Simulation summary

According to r2SCAN meta-GGA, Ti5NiN [Pnma] has a mass per unit volume of 5.12 g/cm^3, an E_compound − E_competing phases of 73 meV/atom, an E_coh per atom of 5.38 eV atom⁻¹ and an electronic DOS g(EF) of 0.85 per eV per atom. According to r2SCAN meta-GGA, Sc2TaRh5B2 [P4/mbm] has an unscreened Drude plasma energy of 3.96 eV, a smallest eigenvalue of the unscreened plasma frequency tensor of 1.85 eV, a lowest plasmon frequency of 15.46 eV, a total solar absorptance of an opaque surface of 46 %, a light transmittance τv of a 10 nm layer of 24 % and a hyperbolic spectral bandwidth Δ(ħω) of 0.00 eV. At the r2SCAN meta-GGA level, Ta6NbW2 [C2/m] shows a stiffness coefficient c46 of -3.2 GPa. According to r2SCAN meta-GGA, TiCu4Zn5 [P4/mmm] has a ρ × λ (worst axis) of 17.0 ×10⁻¹⁶ Ω m².